Computed values

CsSeCN [Pnma] / r²SCAN+rVV10 / unit cell volume (16 atoms) 432.2 Å³
YP [#225] / MS-B86bl / unit cell volume (Z = 4) 184.9 Å³
GaSb3Te6 [#160] / HSE06+D3 / unit cell volume (hexagonal axes, Z = 3) 870.3 Å³ / volume per atom 29.01 Å³
antiperovskite Ca3NGe / PBE / unit cell volume (5 atoms) 111.8 Å³
Ruddlesden-Popper Ba2ZrO4 [I4/mmm] / SCAN / unit cell volume 238.1 Å³ / number of atoms in the cell 14 / volume per atom 17.01 Å³
Si2CGe [#31] / r2SCAN / unit cell volume 124.4 Å³ / number of atoms in the cell 8
AlB2-type TiB2 [#191] / LDA / unit cell volume 24.68 Å³ / number of formula units Z 1 / volume per atom 8.226 Å³
PbSnZnSe3 [#107] / r2SCAN / unit cell volume 315.1 Å³ / number of formula units Z 2
Ga3Al2N2P3 [I-4m2] / PET-MAD-S 1.6 (machine-learned potential) / unit cell volume 320.6 Å³ / number of formula units Z 2
InBiGaAlSb4 [#40] / PBEsol / unit cell volume 1076 Å³ / number of formula units Z 4 / volume per atom 33.63 Å³
Ni2InSn [#187] / HSE06 / unit cell volume 68.42 Å³ / number of formula units Z 1
CuS [C2/c] / PET-MAD-S 1.6 (machine-learned potential) / unit cell volume 130.2 Å³ / number of atoms in the cell 8
BaMgTe2 [#122] / HSE06 / unit cell volume 601.8 Å³ / number of atoms in the cell 16 / volume per atom 37.61 Å³
Mn3Fe2O5 [#166] / PBE / unit cell volume (hexagonal axes, Z = 3) 315.1 Å³
ordered TiSiTe0.5Se0.5 [#99] / PET-MAD-S 1.6 (machine-learned potential) (remark: doubtful: it relaxed to a cell whose proportions differ from the given one's by over 8%) / unit cell volume 114.0 Å³ / number of atoms in the cell 6
MgZrIrAl [#216] / LDA / unit cell volume (Z = 4) 256.6 Å³
VBe3 [#194] / r2SCAN / unit cell volume 74.24 Å³ / number of formula units Z 2
LaRhH3 [Pm-3m] / r2SCAN / unit cell volume (Z = 1) 54.30 Å³ / volume per atom 10.86 Å³
Sr5TeSe4 [#87] / r²SCAN+rVV10 / unit cell volume 634.6 Å³ / number of formula units Z 2 / volume per atom 31.73 Å³
GeCSi3 [Cm] / PBEsol / unit cell volume 325.2 Å³ / number of formula units Z 4
CsK2At3 [#164] / r²SCAN+rVV10 / unit cell volume 303.1 Å³ / number of formula units Z 1
TiRuGe [#189] / r²SCAN+rVV10 / unit cell volume 133.3 Å³ / number of formula units Z 3
RbAgTa2O6 [#225] / r2SCAN / unit cell volume (Z = 4) 510.0 Å³
ordered TiRhAs0.25P0.75 [#215] / PBEsol / unit cell volume (12 atoms) 187.7 Å³